Computed values

Within r2SCAN+U, HoMnO3 (space group P63cm) is found to have a total magnetization excluding 4f moments of 1.33 μB per formula unit and a magnetization excluding 4f moments of 0.25 T.